Calculated properties

Within DFT (r2SCAN), orthorhombic Sr3Pd3In [Cmcm, orthorhombic] is found to have a distance to the convex hull of 26 meV atom⁻¹, an E_coh per atom of 3.52 eV atom⁻¹, a Fermi-level density of states of 0.52 per eV per atom, an unrenormalised electronic heat capacity coefficient of 8.68 mJ/(mol K²) and a crystallographic density Dx of 6.25 g/cm3. rhombohedral Mn4GeS8 [R-3m, rhombohedral] was studied in DFT (r2SCAN), where its distance to the convex hull equals 79 meV atom⁻¹, its E_coh per atom equals 3.83 eV atom⁻¹, its Fermi-level density of states equals 0.39 per eV per atom, its unrenormalised electronic heat capacity coefficient equals 12.0 mJ/(mol K²) and its crystallographic density Dx equals 3.67 g/cm3. Ta2O5-ZrO2 glass (molar ratio 52.7:47.3) was studied in r2SCAN+rVV10 (remark: a learned potential made the glass), where its vibrational entropy at 300 K equals 2.39 k_B per atom and its phonon zero-point energy equals 71.0 meV atom⁻¹. rhombohedral Ag3NpCl8 [R-3m, rhombohedral] was studied in r2SCAN+rVV10, where its distance to the convex hull equals 26 meV atom⁻¹, its E_coh per atom equals 3.35 eV atom⁻¹, its Fermi-level density of states equals 0.69 per eV per atom, its unrenormalised electronic heat capacity coefficient equals 19.6 mJ/(mol K²), its crystallographic density Dx equals 4.62 g/cm3 and its formation energy per atom including spin-orbit coupling equals -1.268 eV atom⁻¹. LaNi2Si [R-3m] was studied in DFT (r2SCAN), where its S_vib(50 K) equals 14.0 J/(mol K), its S_vib(100 K) equals 44.8 J/(mol K), its S_vib(200 K) equals 95.6 J/(mol K), its S_vib(298 K) equals 131.2 J/(mol K), its S_vib(600 K) equals 198.0 J/(mol K) and its S_vib(1000 K) equals 248.4 J/(mol K). hexagonal Hf2GeSb [P6_3/mmc, hexagonal] was studied in DFT (r2SCAN), where its distance to the convex hull equals 0.0 meV atom⁻¹, its E_coh per atom equals 5.49 eV atom⁻¹, its Fermi-level density of states equals 0.52 per eV per atom, its unrenormalised electronic heat capacity coefficient equals 4.92 mJ/(mol K²), its crystallographic density Dx equals 10.41 g/cm3 and its formation energy per atom including spin-orbit coupling equals -0.704 eV atom⁻¹. orthorhombic CrCo(001) surface [Pmma, orthorhombic] (4.3-Å-thick slab) was studied in PBEsol+DMFT, where its Sommerfeld coefficient γ equals 22.82 mJ/(mol K²). Within DFT (r2SCAN), monoclinic BiIrO4 [C2/c, monoclinic] is found to have a S_vib(50 K) of 12.6 J/(mol K), a S_vib(100 K) of 38.4 J/(mol K), a S_vib(200 K) of 88.8 J/(mol K), a S_vib(298 K) of 130.8 J/(mol K), a S_vib(600 K) of 221.4 J/(mol K) and a S_vib(1000 K) of 294.6 J/(mol K). monoclinic Ir2Co5(001) surface [C2/m, monoclinic] (11.2-Å-thick slab) was studied in PBEsol+DMFT, where its Sommerfeld coefficient γ equals 74.41 mJ/(mol K²). orthorhombic Ba2ZnGa5 [Cmcm, orthorhombic] was studied in DFT (r2SCAN), where its distance to the convex hull equals 59 meV atom⁻¹, its E_coh per atom equals 2.91 eV atom⁻¹, its Fermi-level density of states equals 0.27 per eV per atom, its unrenormalised electronic heat capacity coefficient equals 5.04 mJ/(mol K²) and its crystallographic density Dx equals 5.63 g/cm3. orthorhombic Sr29La2O32 [Cmmm, orthorhombic] was studied in r2SCAN, harmonic, where its r2SCAN ratio of the top to the bottom of the first phonon gap (1 if gapless) equals 1, its r2SCAN-calculated energy of zero-point motion equals 41.6 meV atom⁻¹ and its vibrational contribution to the entropy at 298 K using the r²SCAN functional equals 1726 J/(mol K). trirutile Al2TeO6 was studied in r2SCAN, quasi-harmonic to first order, at constant pressure, with the electrons' part, if any, where its Cp(300 K) from r2SCAN equals 149.4 J/(mol K). Within PBEsol+DMFT, tetragonal Pd4Co5 [I4/mmm, tetragonal] is found to have a Sommerfeld coefficient γ of 301.95 mJ/(mol K²). Within DFT (r2SCAN), tetragonal Ti6CN2 [P4_2/mnm, tetragonal] is found to have a constant-volume heat capacity at 50 K of 11.7 J/(mol K), a constant-volume heat capacity at 100 K of 61.2 J/(mol K), a constant-volume heat capacity at 200 K of 135.0 J/(mol K), a constant-volume heat capacity at 298 K of 171.9 J/(mol K), a constant-volume heat capacity at 600 K of 208.8 J/(mol K) and a constant-volume heat capacity at 1000 K of 218.7 J/(mol K). Ba3Ag2Ga9 [Immm] was studied in DFT (r2SCAN), where its distance to the convex hull equals 94 meV atom⁻¹, its E_coh per atom equals 3.04 eV atom⁻¹, its Fermi-level density of states equals 0.30 per eV per atom, its unrenormalised electronic heat capacity coefficient equals 9.8 mJ/(mol K²) and its crystallographic density Dx equals 6.51 g/cm3. epsilon-Ti2N [P42/mnm] was studied in r2SCAN, harmonic, at constant volume, where its CV(298 K) from r2SCAN harmonic phonons equals 57.6 J/(mol K). Within r2SCAN+U, triclinic AgCu2NiCl6 [P-1, triclinic] is found to have a distance to the convex hull of 68 meV atom⁻¹, a Fermi-level density of states of 0.52 per eV per atom, an unrenormalised electronic heat capacity coefficient of 12.2 mJ/(mol K²) and a crystallographic density Dx of 4.00 g/cm3. tetragonal LiPdPtGa [I-4m2, tetragonal] was studied in DFT (r2SCAN), where its distance to the convex hull equals 0.0 meV atom⁻¹, its E_coh per atom equals 4.31 eV atom⁻¹, its Fermi-level density of states equals 0.19 per eV per atom, its unrenormalised electronic heat capacity coefficient equals 1.80 mJ/(mol K²), its crystallographic density Dx equals 11.6 g/cm3 and its formation energy per atom including spin-orbit coupling equals -0.741 eV atom⁻¹. Within DFT (r2SCAN), SrMgSi [Pnma] is found to have a wavenumber of the lowest-lying optical phonon at the Brillouin zone centre (negative if imaginary) of 87.85 cm⁻¹, an average linear thermal expansion coefficient at 300 K of 15.35 ×10⁻⁶ K⁻¹, a macroscopic Grüneisen parameter at 300 K of 1.361, a CP(T = 300 K) of 71.19 J/(mol K) and a standard entropy at 298.15 K of 95.01 J/(mol K). Within DFT (r2SCAN), tetragonal Ba2Mg3AgSn4 [P-4m2, tetragonal] is found to have a distance to the convex hull of 52 meV atom⁻¹, an E_coh per atom of 3.01 eV atom⁻¹, a Fermi-level density of states of 0.33 per eV per atom, an unrenormalised electronic heat capacity coefficient of 7.8 mJ/(mol K²), a crystallographic density Dx of 5.40 g/cm3 and a formation energy per atom including spin-orbit coupling of -0.497 eV atom⁻¹. Within PBEsol+DMFT, tetragonal RuAl2 [I4/mmm, tetragonal] is found to have a Sommerfeld coefficient γ of 0.657 mJ/(mol K²). rhombohedral CuBe3AlO5 [R3m, rhombohedral] was studied in r2SCAN+U, quasi-harmonic to first order, at constant pressure, with the electrons' part, if any, where its CP (r²SCAN+U, T = 300 K) equals 150 J/(mol K). Within DFT (r2SCAN), tetragonal LaNiIn6 [P4/mmm, tetragonal] is found to have a distance to the convex hull of 52 meV atom⁻¹, an E_coh per atom of 3.20 eV atom⁻¹, a Fermi-level density of states of 0.28 per eV per atom, an unrenormalised electronic heat capacity coefficient of 5.36 mJ/(mol K²) and a crystallographic density Dx of 7.58 g/cm3. Within DFT (r2SCAN), tetragonal HfIr4Sn6 [I-42m, tetragonal] is found to have a distance to the convex hull of 191 meV atom⁻¹, an E_coh per atom of 5.22 eV atom⁻¹, a Fermi-level density of states of 0.33 per eV per atom, an unrenormalised electronic heat capacity coefficient of 8.6 mJ/(mol K²), a crystallographic density Dx of 11.91 g/cm3 and a formation energy per atom including spin-orbit coupling of -0.254 eV atom⁻¹. Within DFT (r2SCAN), monoclinic AgGaAl4 [P2_1/m, monoclinic] is found to have a distance to the convex hull of 64 meV atom⁻¹, an E_coh per atom of 3.30 eV atom⁻¹, a Fermi-level density of states of 0.36 per eV per atom, an unrenormalised electronic heat capacity coefficient of 5.04 mJ/(mol K²) and a crystallographic density Dx of 4.83 g/cm3. Within DFT (r2SCAN), Sr2Pt4AgSb3 [P-4m2] is found to have a distance to the convex hull of 0.0 meV atom⁻¹, an E_coh per atom of 4.47 eV atom⁻¹, a Fermi-level density of states of 0.37 per eV per atom, an unrenormalised electronic heat capacity coefficient of 8.7 mJ/(mol K²), a crystallographic density Dx of 10.42 g/cm3 and a formation energy per atom including spin-orbit coupling of -0.755 eV atom⁻¹. tetragonal RhIrGaAl [P4mm, tetragonal] was studied in DFT (r2SCAN), where its distance to the convex hull equals 40 meV atom⁻¹, its E_coh per atom equals 5.59 eV atom⁻¹, its Fermi-level density of states equals 0.31 per eV per atom, its unrenormalised electronic heat capacity coefficient equals 2.88 mJ/(mol K²), its crystallographic density Dx equals 12.07 g/cm3 and its formation energy per atom including spin-orbit coupling equals -0.826 eV atom⁻¹. trigonal W5MoN6 [P3m1, trigonal] was studied in PBEsol+DMFT, where its Sommerfeld coefficient γ equals 21.36 mJ/(mol K²). Within PBEsol+DMFT, monoclinic VWS2Se2 [Cm, monoclinic] is found to have a Sommerfeld coefficient γ of 8.418 mJ/(mol K²). Within PBEsol+DMFT, Nb2WVS8 [Pmm2] is found to have a Sommerfeld coefficient γ of 29.77 mJ/(mol K²). Within DFT (r2SCAN), CaPdF6 [R-3] is found to have a constant-volume heat capacity at 50 K of 37.6 J/(mol K), a constant-volume heat capacity at 100 K of 82.4 J/(mol K), a constant-volume heat capacity at 200 K of 137.6 J/(mol K), a constant-volume heat capacity at 298 K of 164.0 J/(mol K), a constant-volume heat capacity at 600 K of 188.8 J/(mol K) and a constant-volume heat capacity at 1000 K of 195.2 J/(mol K). Within r2SCAN+rVV10, (CaO)0.504(Al2O3)0.273(BaO)0.092(Y2O3)0.022(B2O3)0.048(MgO)0.062 glass (remark: a learned potential made the glass) is found to have a vibrational entropy at 300 K of 2.19 k_B per atom and a phonon zero-point energy of 77.2 meV atom⁻¹.